1. hexagonal C5V4W in P-6m2, #187, keeping the WMo4C5 lattice: r²SCAN calculated bandgap energy 0.0 eV
2. cubic Nb3W5 in Im-3m, #229: r²SCAN lowest ω_opt(Γ) (< 0 if imaginary) 143.1 cm⁻¹